First-principles data

Within DFT (r2SCAN), orthorhombic ZWP is found to have an elastic constant (C11) of 84.6 GPa, an elastic constant (C12) of 30.4 GPa, an elastic constant (C13) of 32.6 GPa, an elastic constant (C22) of 139 GPa, an elastic constant (C23) of 73.9 GPa and an elastic constant (C33) of 150 GPa.
Within DFT (r2SCAN), Ca2HoTaO6 [P21/c] (at 600 K) is found to have a lattice thermal conductivity within one 100 nm grain (a) of 1.6 W/(m K), a lattice thermal conductivity within one 100 nm grain (b) of 1.6 W/(m K) and a lattice thermal conductivity within one 100 nm grain (c) of 1.7 W/(m K).
Within r²SCAN+rVV10, P42/mnm ZnF2(101) on C2/c SrGa4O7(100) is found to have a work of separation of 1.62 J/m², a shortest distance across of 1.84 Å and an interface dipole of -0.191 eV.
AcNiPuO6 [P312] was studied in r²SCAN+U, where its mean electron mass equals 32.00 electron masses.
Within r²SCAN with HSE06 band edges, Mg on Li's site in Li2Pt(IO3)6 [P3] (site 1a at 0 0 0, in equilibrium with the phases into which the crystal would decompose) is found to have a formation energy with Fermi level in mid gap of 0.33 eV.
Within DFT (r2SCAN), the (100) surface of Zr2CN [P4/mmm, No. 123] (half a plane of ZrC termination above ZrN) is found to have a surface energy of 2.34 J/m².
Within DFT (r2SCAN), a neutral Al vacancy defect in Hf3CrAl3Ge2 [P31m, No. 157] (27 atoms per supercell, pure elements as reference) (remark: doubtful) is found to have a defect formation energy of 1.55 eV.
Within r²SCAN+rVV10, amorphous indium-silicon-tellurium (12 at.% In, 35 at.% Si and 53 at.% Te) (remark: a learned potential made the glass; this method failed its lab check; its conductivities tend to be low) is found to have a Allen-Feldman thermal conductivity (100 K) of 0.113 W/(m K), a Allen-Feldman thermal conductivity (150 K) of 0.119 W/(m K), a Allen-Feldman thermal conductivity (200 K) of 0.122 W/(m K), a Allen-Feldman thermal conductivity (250 K) of 0.123 W/(m K), a Allen-Feldman thermal conductivity (400 K) of 0.125 W/(m K) and a Allen-Feldman thermal conductivity (500 K) of 0.126 W/(m K).